Computed values

compound & symmetry & system & method & remark & result \\
\hline
VP₂O₇ & #4 & - & r2SCAN+U & - & valence-band hole effective mass at an angle of 18° to the reciprocal axis a* 4.0 m0; m*_h,b 4.8 m0; m_h* (18° from c) 7.8 m0 \\
a-O₆₆.₆₇Si₃₃.₃₃ & - & germanium replacing silicon (Ge_Si), mean value for the sites sampled & r2SCAN & the same calculation in HSE06 failed its lab check; a learned potential made the glass; only 1 of 6 sites gave a value & (+1/0) charge transition level above the VBM -0.33 eV \\